Simulation summary

ZnInGaSnN₄ [Aem2, orthorhombic], Cm configuration, 100% heteroatomic pairs by DFT-HSE06 (remark: doubtful: it includes the strain energy of another functional's geometry) -> E − E(Pm ordering) -45.10 meV atom⁻¹